Calculated properties

BiHg2Cl (R3m) by GGA-PBE => cell volume V (hexagonal axes, Z = 3) 459.0 Å³
WMoGe4 (Cmmm) by LAK => cell volume V 184.9 Å³, number of atoms in the cell 12
Al2CuRu3 (P3m1) by PET-OMAD-S (machine-learned potential) => unit-cell volume (Z = 1) 81.42 Å³, volume per atom 13.57 Å³
GaTlSeTe (P-3m1) by LDA => cell volume (8 atoms) 234.2 Å³